Simulation summary

compound, symmetry, theory, result
FeNbO3F, "P21/m, no. 11", r2SCAN+U, electric field gradient Vzz at F -5.41 ×10²¹ V/m²; F-site field-gradient asymmetry parameter 0.63
RbNaFe2Cl8, C2/m, r2SCAN+U+rVV10, electric field gradient Vzz at Rb -4.17 ×10²¹ V/m²; Rb-site field-gradient asymmetry parameter 0.76; magnitude of CQ(Rb) 13.5 MHz; highest NQR transition frequency for Rb 7.36 MHz; electric field gradient Vzz at Na -0.28 ×10²¹ V/m²; Na-site field-gradient asymmetry parameter 0.05
Hf2Al3, "P4/m, no. 83", r²SCAN, electric field gradient Vzz at Hf -11.9 ×10²¹ V/m²; Hf-site field-gradient asymmetry parameter 0.68; magnitude of CQ(Hf) 972 MHz; highest NQR transition frequency for Hf 198 MHz
Na2AgRhBr6, "R3, no. 146", r2SCAN+rVV10, electric field gradient Vzz at Ag -0.195 ×10²¹ V/m²; Ag-site field-gradient asymmetry parameter 0.00; electric field gradient Vzz at Rh -0.35 ×10²¹ V/m²; Rh-site field-gradient asymmetry parameter 0.00
Ca5Zn2Sb, "I4/mcm, no. 140", r²SCAN, electric field gradient Vzz at Zn 1.36 ×10²¹ V/m²; Zn-site field-gradient asymmetry parameter 0.83; magnitude of CQ(Zn) 4.02 MHz; highest NQR transition frequency for Zn 1.09 MHz; electric field gradient Vzz at Sb 3.92 ×10²¹ V/m²; Sb-site field-gradient asymmetry parameter 0.00
La3YO6, "Ia-3, no. 206", r²SCAN, electric field gradient Vzz at La -14.5 ×10²¹ V/m²; La-site field-gradient asymmetry parameter 0.96; magnitude of CQ(La) 72.1 MHz; highest NQR transition frequency for La 13.9 MHz; electric field gradient Vzz at Y 11.5 ×10²¹ V/m²; Y-site field-gradient asymmetry parameter 0.00
rhombohedral NaAsF6, R-3, r²SCAN, electric field gradient Vzz at Na -0.188 ×10²¹ V/m²; Na-site field-gradient asymmetry parameter 0.00; magnitude of CQ(Na) 0.472 MHz; highest NQR transition frequency for Na 0.236 MHz; electric field gradient Vzz at As -0.27 ×10²¹ V/m²; As-site field-gradient asymmetry parameter 0.00
ScCrFe, "C2/m, no. 12", r²SCAN, electric field gradient Vzz at Sc -0.96 ×10²¹ V/m²; Sc-site field-gradient asymmetry parameter 0.56; magnitude of CQ(Sc) 5.12 MHz; highest NQR transition frequency for Sc 1.06 MHz; electric field gradient Vzz at Fe 5.49 ×10²¹ V/m²; Fe-site field-gradient asymmetry parameter 0.86
Pd14PtSe, "Amm2, no. 38", r²SCAN, electric field gradient Vzz at Se 7.37 ×10²¹ V/m²; Se-site field-gradient asymmetry parameter 0.09
YAlGeO5, "Pbam, no. 55", r²SCAN, electric field gradient Vzz at Ge 4.21 ×10²¹ V/m²; Ge-site field-gradient asymmetry parameter 0.23; magnitude of CQ(Ge) 20.0 MHz; highest NQR transition frequency for Ge 3.31 MHz
LiSr2CuP2, P-6m2, r²SCAN, electric field gradient Vzz at Li 0.42 ×10²¹ V/m²; Li-site field-gradient asymmetry parameter 0.00; magnitude of CQ(Li) 0.407 MHz; highest NQR transition frequency for Li 0.204 MHz; electric field gradient Vzz at Sr -2.43 ×10²¹ V/m²; Sr-site field-gradient asymmetry parameter 0.00
Sr2CaZn2Ge2, "R-3m, no. 166", r2SCAN+rVV10, electric field gradient Vzz at Ge -0.46 ×10²¹ V/m²; Ge-site field-gradient asymmetry parameter 0.00; magnitude of CQ(Ge) 2.18 MHz; highest NQR transition frequency for Ge 0.363 MHz
KPdPSe4, "I4/mcm, no. 140", r2SCAN+rVV10, electric field gradient Vzz at Se 39.5 ×10²¹ V/m²; Se-site field-gradient asymmetry parameter 0.82
Sc5GaSb2, "I4/mcm, no. 140", r²SCAN, electric field gradient Vzz at Ga 7.59 ×10²¹ V/m²; Ga-site field-gradient asymmetry parameter 0.00; magnitude of CQ(Ga) 31.4 MHz; highest NQR transition frequency for Ga 15.7 MHz; electric field gradient Vzz at Sb -11.7 ×10²¹ V/m²; Sb-site field-gradient asymmetry parameter 0.99
Cs3RbK2H6, "C2/m, no. 12", r2SCAN+rVV10, electric field gradient Vzz at Rb 2.85 ×10²¹ V/m²; Rb-site field-gradient asymmetry parameter 0.43; magnitude of CQ(Rb) 9.21 MHz; highest NQR transition frequency for Rb 4.75 MHz; electric field gradient Vzz at K 0.92 ×10²¹ V/m²; K-site field-gradient asymmetry parameter 0.10
Li4OsO5, "I4/m, no. 87", r²SCAN, electric field gradient Vzz at Li -0.123 ×10²¹ V/m²; Li-site field-gradient asymmetry parameter 0.42; magnitude of CQ(Li) 0.119 MHz; highest NQR transition frequency for Li 0.061 MHz
CaPt2SnSb, "P21/m, no. 11", r²SCAN, electric field gradient Vzz at Sb 3.23 ×10²¹ V/m²; Sb-site field-gradient asymmetry parameter 0.25; magnitude of CQ(Sb) 42.4 MHz; highest NQR transition frequency for Sb 12.6 MHz
Ni3PoO6, R3, r2SCAN+U, electric field gradient Vzz at Po 3.19 ×10²¹ V/m²; Po-site field-gradient asymmetry parameter 0.00
La6FeBi2, Fm-3m, r2SCAN+rVV10, electric field gradient Vzz at La 10.2 ×10²¹ V/m²; La-site field-gradient asymmetry parameter 0.00; magnitude of CQ(La) 50.8 MHz; highest NQR transition frequency for La 10.9 MHz; electric field gradient Vzz at Fe 0.00 ×10²¹ V/m²; electric field gradient Vzz at Bi 0.00 ×10²¹ V/m²
Ta2FeRh, "P4/mmm, no. 123", r²SCAN, electric field gradient Vzz at Ta 2.27 ×10²¹ V/m²; Ta-site field-gradient asymmetry parameter 0.00; magnitude of CQ(Ta) 174 MHz; highest NQR transition frequency for Ta 37.3 MHz; electric field gradient Vzz at Fe 3.00 ×10²¹ V/m²; Fe-site field-gradient asymmetry parameter 0.00
Cs2BiInCl6, "P21/c, no. 14", r2SCAN+rVV10, electric field gradient Vzz at Cs 2.88 ×10²¹ V/m²; Cs-site field-gradient asymmetry parameter 0.55; magnitude of CQ(Cs) 0.239 MHz; highest NQR transition frequency for Cs 0.050 MHz; electric field gradient Vzz at Bi -1.81 ×10²¹ V/m²; Bi-site field-gradient asymmetry parameter 0.33
Ti3Nb2Ga2, R-3m, r²SCAN, electric field gradient Vzz at Nb -3.17 ×10²¹ V/m²; Nb-site field-gradient asymmetry parameter 0.00; magnitude of CQ(Nb) 24.6 MHz; highest NQR transition frequency for Nb 4.09 MHz; electric field gradient Vzz at Ga 2.14 ×10²¹ V/m²; Ga-site field-gradient asymmetry parameter 0.00
K2PaNpO6, Fm-3m, r²SCAN, electric field gradient Vzz at K 0.074 ×10²¹ V/m²; K-site field-gradient asymmetry parameter 0.00; magnitude of CQ(K) 0.108 MHz; highest NQR transition frequency for K 0.054 MHz; electric field gradient Vzz at O 1.31 ×10²¹ V/m²; O-site field-gradient asymmetry parameter 0.54
CaCu2F6, "C2/m, no. 12", r2SCAN+U, electric field gradient Vzz at Ca 3.18 ×10²¹ V/m²; Ca-site field-gradient asymmetry parameter 0.10; magnitude of CQ(Ca) 3.13 MHz; highest NQR transition frequency for Ca 0.671 MHz; electric field gradient Vzz at Cu -21.9 ×10²¹ V/m²; Cu-site field-gradient asymmetry parameter 0.73
RbNa2BiI6, "R3, no. 146", r2SCAN+rVV10, electric field gradient Vzz at Rb 1.37 ×10²¹ V/m²; Rb-site field-gradient asymmetry parameter 0.00; magnitude of CQ(Rb) 4.42 MHz; highest NQR transition frequency for Rb 2.21 MHz; electric field gradient Vzz at Bi -1.46 ×10²¹ V/m²; Bi-site field-gradient asymmetry parameter 0.00
SrRhIrSi2, "I-4m2, no. 119", r²SCAN, electric field gradient Vzz at Sr -5.35 ×10²¹ V/m²; Sr-site field-gradient asymmetry parameter 0.00; magnitude of CQ(Sr) 39.5 MHz; highest NQR transition frequency for Sr 6.58 MHz; Rh-site field-gradient asymmetry parameter 0.00
Eu3Ni6Si2, "Im-3m, no. 229", r²SCAN, electric field gradient Vzz at Eu 23.2 ×10²¹ V/m²; Eu-site field-gradient asymmetry parameter 0.00; magnitude of CQ(Eu) 506 MHz; highest NQR transition frequency for Eu 152 MHz; electric field gradient Vzz at Ni -2.66 ×10²¹ V/m²; Ni-site field-gradient asymmetry parameter 0.13
Ca3Sc2ZrAs6, C2/m, r²SCAN, electric field gradient Vzz at Sc -0.28 ×10²¹ V/m²; Sc-site field-gradient asymmetry parameter 0.07; magnitude of CQ(Sc) 1.48 MHz; highest NQR transition frequency for Sc 0.316 MHz; electric field gradient Vzz at Zr -0.32 ×10²¹ V/m²; Zr-site field-gradient asymmetry parameter 0.16
K3CoCl5, "I4/mcm, no. 140", r2SCAN+U+rVV10, electric field gradient Vzz at Co -1.96 ×10²¹ V/m²; Co-site field-gradient asymmetry parameter 0.00; magnitude of CQ(Co) 19.9 MHz; highest NQR transition frequency for Co 4.27 MHz
NaAg2MnBr6, "R3, no. 146", r2SCAN+U+rVV10, electric field gradient Vzz at Na 0.10 ×10²¹ V/m²; Na-site field-gradient asymmetry parameter 0.03; magnitude of CQ(Na) 0.254 MHz; highest NQR transition frequency for Na 0.127 MHz; electric field gradient Vzz at Mn 0.07 ×10²¹ V/m²; Mn-site field-gradient asymmetry parameter 0.35
LaScO2Te, "Cmcm, no. 63", r²SCAN, electric field gradient Vzz at Te 2.56 ×10²¹ V/m²; Te-site field-gradient asymmetry parameter 0.05
CuScSnSe3, "P21/m, no. 11", r²SCAN, electric field gradient Vzz at Cu 1.36 ×10²¹ V/m²; Cu-site field-gradient asymmetry parameter 0.27; magnitude of CQ(Cu) 7.26 MHz; highest NQR transition frequency for Cu 3.67 MHz; electric field gradient Vzz at Sc 0.99 ×10²¹ V/m²; Sc-site field-gradient asymmetry parameter 0.93